DFT results

Within HSE06 hybrid DFT, interstitial Se in BaB2Se4 in Cc is found to have an ε(2+/0) − Ev of 0.52 eV, an Ec − ε(2+/0) of 2.41 eV, an ε(0/−) − Ev of 2.25 eV, an Ec − ε(0/−) of 0.67 eV, an ε(−/2−) − Ev of 2.37 eV and an Ec − ε(−/2−) of 0.55 eV.

Within DD-RSH-CAM, triclinic C7H5Br2NO2 in P-1 (at 3 GPa) is found to have a calculated direct band gap of 4.902 eV.

Within strained cells' levels (r2SCAN, without spin-orbit coupling), triclinic In2 O5 P1 in P-1 is found to have a DP constant for holes of 3.0 eV.

Within r2SCAN+U, trigonal Cr1 O3 Pt1 Zn1 in P3m1 is found to have a heat of formation of -1.62 eV per atom.

Within optB86b-vdW+U, monoclinic Cl4 Mo1 O1 Tl1 in C2 (biaxially strained by -1.5% in the (100) plane) is found to have a maximum atom-resolved spin moment of 0.930 μ_B.

amorphous Zn–Al–W–Mg–O (27.3 at.% Zn, 9.5 at.% Al, 4.3 at.% W, 2.2 at.% Mg and 56.7 at.% O) was studied in r2SCAN with HSE06's shift (remark: a learned potential made the glass), where its n(633 nm) equals 1.951.

Within HISS+SOC, the (110) surface of La3AuS6 in P-1 (3.6 Å film) (remark: doubtful: it includes the strain energy of another functional's geometry) is found to have a specific surface energy of 0.54 J/m^2.

monoclinic Ba2 Bi1 S6 U1 in C2/m was studied in r2SCAN+rVV10 shifted to the HSE06 gap, where its index of refraction for b-polarized light (589 nm) equals 2.93, its n(589 nm) nearly ⊥ bc equals 2.93 and its refractive index (589 nm, 5° from c) equals 2.96.

Within HSE06 hybrid DFT, Si replacing Y neighboring an Y vacancy in C-type Y2O3 (remark: the host may rearrange around Si_Y–v_Y(+1)) is found to have an ε(+/2−) − Ev of 1.78 eV and an Ec − ε(+/2−) of 3.88 eV.

Within r2SCAN+rVV10, monoclinic Ag2 Cs1 Rb3 Sb2 in Pm is found to have a Cs-site Vzz of -6.00 ×10²¹ V/m², an EFG asymmetry (Cs) of 0.05, a magnitude of the Cs quadrupole coupling constant of 0.497 MHz, a Cs NQR frequency ν_NQR (highest line) of 0.107 MHz, an Ag-site Vzz of -19.2 ×10²¹ V/m² and an EFG asymmetry (Ag) of 0.06.

Within r2SCAN meta-GGA, orthorhombic Rh5 Si3 in Pbam is found to have a mean Bader charge on rhodium atoms of -0.65 e and a mean Bader charge on silicon atoms of 1.08 e.

Within r2SCAN meta-GGA, Ba3AgZn in C2/m is found to have a density of states at the Fermi level of 0.87 per eV per atom.

orthorhombic F7 Fe1 Zr1 in Cmme was studied in r2SCAN+U+rVV10, where its net spin moment equals 0.00 μB per atom.

Al on top of a-Al2O3 was studied in r2SCAN meta-GGA (remark: a learned potential made the glass), where its work function of the separated electrode equals 4.17 eV and its rigid work of separation equals 1.59 J/m^2.

monoclinic C6 Fe1 K1 Li3 O12 in C2/c was studied in r2SCAN+U, where its splitting between the top valence band and the next same-spin band equals 0.00 eV and its energy separation between the spin-up and spin-down valence-band maxima equals 1.10 eV.

monoclinic H3 Li1 O2 in C2/m (biaxially strained by -1.5% in the (001) plane) was studied in DFT-LDA, where its strain energy Es equals 0.638 meV/atom and its ⟨σ∥⟩ (tension positive) equals -0.973 GPa.

Within r2SCAN meta-GGA, bowieite (Rh2S3) is found to have an electron density-of-states effective mass of 2.0 m_0, an effective density of states in the conduction band at 300 K of 7.3e+19 cm^-3, an energy distance from the lowest conduction band to the next of 0.01 eV, a hole eff. mass of 0.78 m_0, a m*_DOS,h of 0.84 m_0 and an effective density of states for holes at T = 300 K of 1.9e+19 cm^-3.

Within HISS, orthorhombic Ba1 Mg2 S2 Se1 in Immm (-1.5% uniaxial deformation along [001]) is found to have a calculated direct band gap of 3.189 eV.

BaSrMnTe3 in Pnma was studied in r2SCAN+rVV10, where its electron density-of-states effective mass equals 0.66 m_0, its effective density of states in the conduction band at 300 K equals 1.3e+19 cm^-3, its energy offset of the next same-spin conduction band equals 0.02 eV, its hole eff. mass equals 1.7 m_0, its m*_DOS,h equals 1.5 m_0 and its effective density of states for holes at T = 300 K equals 4.8e+19 cm^-3.

Ba3Mg2Cu2Sb4 in P-3m1 was studied in r2SCAN+rVV10, where its average on-site force constant of Ba equals 61 N/m, its average on-site force constant of Mg equals 73 N/m, its average on-site force constant of Cu equals 48 N/m and its average on-site force constant of Sb equals 96 N/m.

ZrIn3 in Pm-3m was studied in r2SCAN meta-GGA, where its 450 nm reflectance equals 53 %, its 550 nm reflectance equals 59 %, its 633 nm reflectance equals 54 % and its 650 nm reflectance equals 53 %.

orthorhombic Pb2 S1 Se4 Te3 Zn6 in Fmm2 was studied in DFT (PBEsol), where its heat of formation equals -0.44 eV per atom.

Within r2SCAN meta-GGA, monoclinic Au1 Ba4 Mg1 in P2_1/m is found to have a minimum barium–gold bond distance d_min of 3.32 Å and a minimum barium–magnesium bond distance d_min of 3.55 Å.

Within HISS+SOC, monoclinic Cd1 K2 O4 Pb1 in P2/m is found to have an average volume per atom of 15.0 A^3/atom.

A Te-on-Ag antisite defect in monoclinic Ag2 S3 Te1 in Cc (on the 4a site, fractional coordinates 0.0, 0.28, 0.46) was studied in r2SCAN with HSE06 band edges (remark: further charges may be stable), where its zero-phonon line energy E_ZPL for capture of an electron by the defect with charge +1 equals 1.18 eV, its reorganisation energy λ for electron capture by a centre of charge +1 equals 0.72 eV, its average phonon energy for electron capture in charge state +1 equals 15 meV, its classical electron capture barrier ΔEb (initial charge +1) equals 0.07 eV, its peak photon energy emitted if electron capture by the +1 charge state is radiative equals 0.46 eV and its PL FWHM (300 K, electron capture, initial charge +1) equals 0.46 eV.

Within r2SCAN meta-GGA, tetragonal Ag15 Mg4 Sn1 in P4/mmm is found to have a calculated Eg^SOC of 0.00 eV.

Within r2SCAN+U+rVV10, trigonal Cl6 Ni1 Rb1 Rh1 in P312 is found to have a number of electrons in occupied 4p states per Rb atom of 6.0, a VBM-referenced center of mass of the occupied Rb 4p partial DOS of -9.56 eV, a number of electrons in occupied 3d states per Ni atom of 8.3, a VBM-referenced center of mass of the occupied Ni 3d partial DOS of -3.47 eV, a number of electrons in occupied 4d states per Rh atom of 7.6 and a VBM-referenced center of mass of the occupied Rh 4d partial DOS of -1.98 eV.

Within r2SCAN+rVV10, orthorhombic Bi5 La2 Sn1 in Cmmm is found to have a bulk modulus K of 58 GPa.

Within PET-MAD-S 1.6 (machine-learned potential), GaAl2N3 in I4/mmm (at 20 GPa) is found to have a lowest optical-branch frequency at the BZ center (negative for an imaginary mode) of 221.3 1/cm, an average lattice thermal conductivity at 300 K of 43.87 W/(m K), an in-plane (⊥ c) lattice thermal conductivity at 300 K of 47.66 W/(m K), a κL along the c axis at 300 K of 36.29 W/(m K) and an isotopically pure lattice thermal conductivity κ_pure at 300 K, averaged over x, y and z of 44.42 W/(m K).

Within HSE06 hybrid DFT, orthorhombic Al1 Cu2 Sn3 in Fmm2 (-3.6% uniaxial deformation along [010]) (remark: doubtful: this method may have relaxed the cell to another structure than the given one) is found to have a lowest optical-branch frequency at the BZ center (negative for an imaginary mode) of 67.71 1/cm.

rhombohedral Mn3 Pd1 S6 in R-3 was studied in r2SCAN meta-GGA, where its number of electrons in occupied 3d states per Mn atom equals 5.3, its normalized first moment of the occupied Mn 3d projected density of states about EF equals -3.77 eV, its number of electrons in occupied 4d states per Pd atom equals 8.9, its normalized first moment of the occupied Pd 4d projected density of states about EF equals -3.16 eV, its number of electrons in occupied 3p states per S atom equals 4.6 and its normalized first moment of the occupied S 3p projected density of states about EF equals -3.84 eV.

Conduction electrons in cubic C1 Ga1 Y3 in Pm-3m was studied in r2SCAN+SOC (remark: The undoped crystal's own electrons and holes change the coefficient by 10 μV/K or more up to 10²⁰ per cm³ at 300 K, up to 10²⁰ at 600 K and up to 10²¹ at 900 K, and the second set's often at heavier doping and lower temperature too. Those values hang on the overlap, and on giving electrons and holes the same relaxation time. r2SCAN can close a real gap. HSE06 gives these bands no gap), where its maximum S²σ/τ at 300 K equals 5.2 ×10¹⁰ W/(m K² s), its maximum S²σ/τ at 600 K equals 17 ×10¹⁰ W/(m K² s) and its maximum S²σ/τ at 900 K equals 30 ×10¹⁰ W/(m K² s).